We ran r2SCAN+rVV10 on TlHfPS5 [P-1] and found that its Vzz(Tl) is -7.31 ×10²¹ V/m², its EFG asymmetry (Tl) is 0.15, its Vzz(Hf) is 6.69 ×10²¹ V/m², its EFG asymmetry (Hf) is 0.72, its magnitude of e²qQ/h at the Hf site is 545 MHz and its position of the highest-frequency peak in the hafnium NQR spectrum is 110 MHz.

When SnClI3 [P6_3mc] is calculated with r2SCAN meta-GGA, the computed energy gap is 2.03 eV.

We ran r2SCAN meta-GGA on Ca4InAl [C2/c] and found that its elastic constant C46 is 7.4 GPa.

We ran r2SCAN+rVV10 on a (11-2)-oriented surface of TlNbI3Br2Cl [Cc] (remark: may be polar) and found that its E_surf is 0.18 J m-2.

We ran HSE06 + spin-orbit coupling on n-type carriers in KSrNb2O6F [Immm] and found that its highest power factor normalised by the relaxation time at room temperature is 9.8 ×10¹⁰ W/(m K² s), its highest power factor normalised by the relaxation time at 600 K is 20 ×10¹⁰ W/(m K² s) and its highest power factor normalised by the relaxation time at 900 K is 29 ×10¹⁰ W/(m K² s).

When RhAsSe [P2_13] (ε_biax = +0.75% in the (111) plane) is calculated with DFT (PBEsol), the lowest optical phonon frequency at Γ (imaginary shown as negative) is 122.1 cm⁻¹, the average high-frequency dielectric constant is 21.39 and the mean long-wavelength refractive index is 4.625.

We ran DFT (PBEsol) on an Al-on-Ge substitution in GeCr2VSe6 [R3] (1/4 substitution) and found that its substitution energy E_sub is -1.46 eV.

When GaAl5PAs5 [P3m1] is calculated with DFT (PBEsol) (remark: doubtful), the εs is 11.9.